{"compound": "Hf2Nb2Fe4Ge3Si4", "space_group": "I4/mmm", "method": "PBEsol+DMFT at 600 K with a fixed double counting", "proportion of states on the magnetic ions at the poorer edge of the DMFT band gap, defined as 0 if the gap is absent or set by a broad band [%]": 0.00}
{"compound": "intermetallic Ti3Mo", "space_group": "Fm-3m", "system": "double counting: fixed, bands: r2scan, kelvin: 600", "method": "r2SCAN+DMFT at 600 K with a fixed double counting", "proportion of states on the magnetic ions at the poorer edge of the DMFT band gap, defined as 0 if the gap is absent or set by a broad band [%]": 0.00}
{"compound": "C36 TiCo2", "method": "PBEsol+DMFT at 600 K with a fixed double counting", "proportion of states on the magnetic ions at the poorer edge of the DMFT band gap, defined as 0 if the gap is absent or set by a broad band [%]": 0.00}
{"compound": "barium titanium arsenide (BaTi2As2)", "space_group": "I4/mmm", "system": "double counting: fixed, bands: r2scan, kelvin: 600", "method": "r2SCAN+DMFT at 600 K with a fixed double counting", "proportion of states on the magnetic ions at the poorer edge of the DMFT band gap, defined as 0 if the gap is absent or set by a broad band [%]": 0.00}